{"compound": "trigonal Cr2 Ge3 Mo1 O18 Sr6", "space_group": "P-3m1", "method": "DFT-r2SCAN", "volume of the unit cell [Å³]": 342.3, "number of formula units Z": 1}
{"compound": "CaNiTeO6", "space_group": "P312", "method": "r²SCAN+U", "unit cell volume [Å³]": 109.4, "number of formula units Z": 1}
{"compound": "α-Sn", "space_group": "Fd-3m", "method": "DFT-PBEsol", "volume of the conventional unit cell (8 atoms) [Å³]": 279.3}
{"compound": "rhombohedral Tc2 U1", "space_group": "R-3m", "method": "DFT-r2SCAN", "unit cell volume (hexagonal axes) [Å³]": 320.6, "number of atoms in the cell": 18}
{"compound": "In4BiSb3S8", "space_group": "R-3m", "method": "DFT-r2SCAN", "cell volume (hexagonal axes) [Å³]": 1207, "number of atoms in the cell": 48}
{"compound": "tetragonal ordered Rb2S0.5Se0.5", "space_group": "P4/mmm", "method": "DFT-PBEsol", "volume of the conventional unit cell [Å³]": 238.2, "number of atoms in the cell": 6}
{"compound": "orthorhombic Ba5 Ca1 Mg3 Sr3", "space_group": "Cmm2", "method": "DFT-r2SCAN", "unit cell volume [Å³]": 1193, "number of atoms in the cell": 24}
{"compound": "hexagonal As1 Sc2 Te1", "space_group": "P63/mmc", "method": "DFT-r2SCAN", "conventional cell volume [Å³]": 182.7, "number of atoms in the cell": 8, "volume per atom [Å³]": 22.84}